## SrCoN (P4/mmm, no. 123), temperature: 300
r2SCAN results
τ$_{4ph}$⁻¹/τ$_{tot}$⁻¹ for heat-carrying modes (r2SCAN-BTE, T = 300 K): 13.8 %
κ-weighted median phonon MFP (r2SCAN, BTE, 300 K): 66.0 nm

## Cs$_{4}$B$_{6}$Bi$_{5}$Sb$_{6}$ (F23, no. 196), temperature: 300
r2SCAN results
τ$_{4ph}$⁻¹/τ$_{tot}$⁻¹ for heat-carrying modes (r2SCAN-BTE, T = 300 K): 9.0 %
κ-weighted median phonon MFP (r2SCAN, BTE, 300 K): 13.7 nm

## Ba$_{4}$Mn$_{2}$O$_{7}$ (Cmce, no. 64), temperature: 300
r2SCAN results
τ$_{4ph}$⁻¹/τ$_{tot}$⁻¹ for heat-carrying modes (r2SCAN-BTE, T = 300 K): 4.3 %
κ-weighted median phonon MFP (r2SCAN, BTE, 300 K): 61.5 nm